At the SevenNet-0 (machine-learned potential) level, PdAu (P2/m, #10) shows a volume of the conventional unit cell (Z = 3) of 100.8 Å³.
According to SevenNet-l3i5 (machine-learned potential), Zr3Ge3N8 (C2, #5) has a unit-cell volume (Z = 2) of 365.2 Å³.
According to r²SCAN, CaMn4O8 (P21/c, #14) has a unit cell volume (52 atoms) of 561.6 Å³ and a volume per atom of 10.80 Å³.
At the r2SCAN0 level, RbKNaAs (P63mc, #186) shows a unit cell volume (8 atoms) of 271.1 Å³.